Calculated properties

Within r²SCAN shifted to the HSE06 gap, Ag3AsS3 (C2/c) is found to have a computed absorption onset energy minus bandgap of 0.06 eV, an optical absorption edge at 10 μm⁻¹ (direct transitions only) of 3.01 eV, a direct-transition absorption coefficient α(589 nm) of 0.00 per μm and a η_max of an ideal 0.5 μm thick solar cell (direct transitions only) of 8.6 %.

Ba2SnTe3 (P-3m1) was studied in r²SCAN+rVV10 shifted to the HSE06 gap, where its computed absorption onset energy minus bandgap equals 0.28 eV, its optical absorption edge at 10 μm⁻¹ (direct transitions only) equals 2.58 eV, its direct-transition absorption coefficient α(589 nm) equals 0.48 per μm and its η_max of an ideal 0.5 μm thick solar cell (direct transitions only) equals 17.2 %.

SnSb2Se5 (P1) was studied in r²SCAN+rVV10 shifted to the HSE06 gap, where its computed absorption onset energy minus bandgap equals 0.21 eV, its optical absorption edge at 10 μm⁻¹ (direct transitions only) equals 2.64 eV, its direct-transition absorption coefficient α(589 nm) equals 0.00 per μm and its η_max of an ideal 0.5 μm thick solar cell (direct transitions only) equals 14.8 %.

TlSrMnCl6 (P-3) was studied in r²SCAN+U+rVV10 shifted to the HSE06 gap, where its computed absorption onset energy minus bandgap equals 0.10 eV, its optical absorption edge at 10 μm⁻¹ (direct transitions only) equals 1.93 eV, its direct-transition absorption coefficient α(589 nm) equals 12 per μm and its η_max of an ideal 0.5 μm thick solar cell (direct transitions only) equals 25.8 %.

Cs2K2HgBi2 (R-3m) was studied in r²SCAN shifted to the HSE06 gap + spin-orbit coupling, where its computed absorption onset energy minus bandgap equals 0.65 eV, its optical absorption edge at 10 μm⁻¹ (direct transitions only) equals 2.04 eV, its direct-transition absorption coefficient α(589 nm) equals 12 per μm and its η_max of an ideal 0.5 μm thick solar cell (direct transitions only) equals 12.0 %.

In2S3 (Imm2) was studied in r²SCAN+rVV10 shifted to the HSE06 gap, where its computed absorption onset energy minus bandgap equals 0.29 eV, its optical absorption edge at 10 μm⁻¹ (direct transitions only) equals 3.61 eV, its direct-transition absorption coefficient α(589 nm) equals 0.97 per μm and its η_max of an ideal 0.5 μm thick solar cell (direct transitions only) equals 17.6 %.

Within r²SCAN shifted to the HSE06 gap, NaCu2PSe4 (I-42m) is found to have a computed absorption onset energy minus bandgap of 0.26 eV, an optical absorption edge at 10 μm⁻¹ (direct transitions only) of 2.48 eV, a direct-transition absorption coefficient α(589 nm) of 0.00 per μm and a η_max of an ideal 0.5 μm thick solar cell (direct transitions only) of 16.2 %.

Within r²SCAN+rVV10 shifted to the HSE06 gap, ordered Cd0.5Zn0.5Te0.5Se0.5 (R3m) is found to have a computed absorption onset energy minus bandgap of 0.04 eV, an optical absorption edge at 10 μm⁻¹ (direct transitions only) of 3.01 eV, a direct-transition absorption coefficient α(589 nm) of 3.7 per μm and a η_max of an ideal 0.5 μm thick solar cell (direct transitions only) of 22.3 %.

Within r²SCAN shifted to the HSE06 gap, Ba2CrNbS6 (C2/m) is found to have a computed absorption onset energy minus bandgap of 0.12 eV, an optical absorption edge at 10 μm⁻¹ (direct transitions only) of 1.80 eV, a direct-transition absorption coefficient α(589 nm) of 32 per μm and a η_max of an ideal 0.5 μm thick solar cell (direct transitions only) of 29.6 %.

Within r²SCAN+rVV10 shifted to the HSE06 gap, Ag2CO3 (C2/c) is found to have a computed absorption onset energy minus bandgap of 1.26 eV, an optical absorption edge at 10 μm⁻¹ (direct transitions only) of 4.62 eV, a direct-transition absorption coefficient α(589 nm) of 0.00 per μm and a η_max of an ideal 0.5 μm thick solar cell (direct transitions only) of 1.6 %.

Within r²SCAN shifted to the HSE06 gap + spin-orbit coupling, IrNb3(PO4)6 (R3) is found to have a computed absorption onset energy minus bandgap of 0.01 eV, an optical absorption edge at 10 μm⁻¹ (direct transitions only) of 2.90 eV, a direct-transition absorption coefficient α(589 nm) of 6.4 per μm and a η_max of an ideal 0.5 μm thick solar cell (direct transitions only) of 22.8 %.

CaYCuS3 (Cmcm) was studied in r²SCAN shifted to the HSE06 gap, where its computed absorption onset energy minus bandgap equals 0.70 eV, its optical absorption edge at 10 μm⁻¹ (direct transitions only) equals 3.98 eV, its direct-transition absorption coefficient α(589 nm) equals 0.00 per μm and its η_max of an ideal 0.5 μm thick solar cell (direct transitions only) equals 5.9 %.

Within r²SCAN shifted to the HSE06 gap, ordered Na0.5Li1.5Si3 (Pnma) is found to have a computed absorption onset energy minus bandgap of 0.91 eV, an optical absorption edge at 10 μm⁻¹ (direct transitions only) of 1.94 eV, a direct-transition absorption coefficient α(589 nm) of 16 per μm and a η_max of an ideal 0.5 μm thick solar cell (direct transitions only) of 7.1 %.

Within r²SCAN+rVV10 shifted to the HSE06 gap, K2MnZr2Se6 (C2/m) is found to have a computed absorption onset energy minus bandgap of 0.17 eV, an optical absorption edge at 10 μm⁻¹ (direct transitions only) of 2.20 eV, a direct-transition absorption coefficient α(589 nm) of 4.7 per μm and a η_max of an ideal 0.5 μm thick solar cell (direct transitions only) of 22.1 %.

Within r²SCAN shifted to the HSE06 gap, ordered Ge0.4375Si0.5625 (P1) is found to have a computed absorption onset energy minus bandgap of 1.30 eV, an optical absorption edge at 10 μm⁻¹ (direct transitions only) of 2.71 eV, a direct-transition absorption coefficient α(589 nm) of 0.42 per μm and a η_max of an ideal 0.5 μm thick solar cell (direct transitions only) of 8.3 %.

ZnTe (P63mc) was studied in r²SCAN+rVV10 shifted to the HSE06 gap, where its computed absorption onset energy minus bandgap equals 0.04 eV, its optical absorption edge at 10 μm⁻¹ (direct transitions only) equals 3.40 eV, its direct-transition absorption coefficient α(589 nm) equals 0.00 per μm and its η_max of an ideal 0.5 μm thick solar cell (direct transitions only) equals 14.4 %.